DFT results

Task: estimate the HSE06 hybrid DFT result for Ag5Au3 (space group P2/m).
Answer: electronic density of states near the Fermi level (within about 0.2 eV) 0.213 states/eV per atom

Task: estimate the r²SCAN+rVV10 result for gamma TiAl (ε_[001] = -3%, uniaxial).
Answer: electronic density of states near the Fermi level (within about 0.2 eV) 0.814 states/eV per atom, average vF 4.029 10⁵ m/s, E(ε) − E(0) 5.729 meV per atom and uniaxial tensile stress (negative in compression) -3.426 GPa

Task: estimate the DFT (PBEsol) result for LaCaNi4In2 (space group P-6m2).
Answer: electronic density of states near the Fermi level (within about 0.2 eV) 0.647 states/eV per atom, Voigt–Reuss–Hill shear modulus 28.81 GPa, Hill Young's modulus EH 74.99 GPa, C11 145.8 GPa, C12 82.35 GPa and C13 26.72 GPa

Task: estimate the WC result for AgAl3 (space group Pmmm).
Answer: electronic density of states near the Fermi level (within about 0.2 eV) 0.321 states/eV per atom

Q: What does rSCAN give for an isolated sheet of MoTe2 (biaxially strained in plane by +3.2%) (remark: doubtful: the average over energy may be far from the value at the Fermi level itself, and can even change the other way)?
A: The electronic density of states near the Fermi level (within about 0.2 eV) is 0.199 states/eV per atom.

Q: What does HSE06 hybrid DFT give for a slab model of the (100) surface of MgNi2Si2 (roughly 11 angstroms thick, using the ordered phase's crystallographic axes, outermost magnesium atoms replaced by indium)?
A: The electronic density of states near the Fermi level (within about 0.2 eV) is 0.297 states/eV per atom.

Task: estimate the r2SCAN meta-GGA result for the (10-10) facet of NbMnAs (space group P-62m) (thickness t = 16.7 Å) (remark: not the ground state).
Answer: electronic density of states near the Fermi level (within about 0.2 eV) 0.638 states/eV per atom, spin polarization P close to the Fermi level -0.29 % and largest on-site spin moment 4.173 μB

Q: What does DFT (PBEsol) give for Hf2Pt3 (space group I4/mmm)?
A: The electronic density of states near the Fermi level (within about 0.2 eV) is 0.429 states/eV per atom.